Simulation summary

Ti2RuPdGa2 [P-6m2], at 12 GPa by HSE06 (remark: without LO-TO splitting) -> highest zone-center phonon frequency 347 cm-1